We ran HSE06, with r2SCAN's spin-orbit correction on La3Ga5O12 (Ia-3d, #230) and found that its calculated band gap in the photodiode is 4.77 eV. We ran HSE06, with r2SCAN's spin-orbit correction on Ba2PbO3 (P-1, #2) and found that its calculated band gap in the photodiode is 3.61 eV.